DFT results

1. Ba2H2Te [P-3m1]: r2SCAN+rVV10 net magnetic moment per formula unit 0.00 μB
2. Ti4Si2N7 [P-3m1, no. 164]: r²SCAN total spin moment 0.00 μB/formula unit
3. Li2BaPb [Pmmn]: r²SCAN magnetic moment 0.00 μB per formula unit
4. ErCl3 [Cmcm, no. 63]: vdW-DF3-opt2 (remark: 4f moments left out) total spin moment per formula unit 0.00 μB
5. YScAl [Cmcm]: r²SCAN magnetic moment per formula unit 0.00 μB
6. BaMg9Pt2 [I41/amd]: r²SCAN net magnetic moment per formula unit 0.00 μB
7. MnFe3Rh12 [P4/mmm]: r²SCAN magnetic moment per formula unit 9.07 μB
8. Rb2NaCeF6 [Fm-3m, no. 225]: r2SCAN+U (remark: the magnetic order is undecided) total spin moment per formula unit 1.0 μB
9. Cs2CaI4 [I4/mmm, no. 139]: r²SCAN total magnetic moment per formula unit 0.00 μB
10. Be15InSi16As32 [I-4, no. 82]: r²SCAN net magnetic moment 0.00 μB per formula unit
11. PtGeSe [Pca21]: r2SCANh magnetic moment 0.00 μB/formula unit
12. SbPI6 [R3, no. 146]: r2SCAN+rVV10 total spin moment 0.00 μB per formula unit
13. MoMnIrSi [F-43m, no. 216]: PBEsol total spin moment per formula unit 2.14 μB
14. GeBr4 [P21/c]: r2SCAN+D4 net magnetic moment 0.00 μB/formula unit
15. La2WO5(O2) [Pnma, no. 62]: r2SCAN+rVV10 net moment 0.00 μB per formula unit
16. Cs2Ce2PuSe6 [C2/m]: r2SCAN+rVV10 total spin moment 0.00 μB/formula unit